Simulation summary

Pt$_2$Co$_3$Fe$_3$ (Pmm2, #25), periodic 1/1 multilayer by DFT (r2SCAN) => computed bandgap 0.00 eV